DFT results

W4Cr (R-3m) by MACE-MPA-0 (machine-learned potential) => unit cell volume (hexagonal axes) 228.8 Å³, number of atoms in the cell 15
Ga4AlP2BiSb2 (Cm) by HSE06 => unit cell volume 513.4 Å³, number of atoms in the cell 20
K2PdC2 (P-3m1) by r2SCAN+D3(BJ)-ATM => unit cell volume 116.9 Å³, number of formula units Z 1
Mo2TcSi (P4_2/mmc) by r2SCAN => unit cell volume 114.2 Å³, number of formula units Z 2
LaHf3As4 (Pmmn) by r2SCAN+rVV10 => unit cell volume 693.8 Å³, number of atoms in the cell 32, volume per atom 21.68 Å³
CuAuF5 (C2/c) by r2SCAN+U+rVV10 => unit cell volume (Z = 4) 364.3 Å³
Ta2WMoS8 (Pmm2) by PBE+D3(BJ) => unit cell volume 217.1 Å³, number of formula units Z 1, volume per atom 18.09 Å³
WC-type zirconium monotelluride by PBEsol => unit cell volume (Z = 1) 46.59 Å³
TaRh2Ni (I4/mmm) by MACE-MPA-0 (machine-learned potential) => unit cell volume (8 atoms) 113.6 Å³
RbNaAg2Te2 (P-3m1) by B1WC => unit cell volume (6 atoms) 172.4 Å³
BeO (F-43m) by SevenNet-0 (machine-learned potential) => unit cell volume (8 atoms) 55.90 Å³
Sc2S2BrI (Pmm2) by rVV10 => unit cell volume 165.4 Å³, number of atoms in the cell 6, volume per atom 27.57 Å³